## Hf4AlC2Sb in P-6m2
r2SCAN results
G: 90.2 GPa
Young's modulus: 225 GPa
Poisson's ratio: 0.24
ρ_calc: 10.9 g/cc
hydrostatic bulk modulus: 146 GPa
universal anisotropy index A^U: 0.13

## V3W5 in P4/mmm
r2SCAN results
calculated energy band gap: 0.00 eV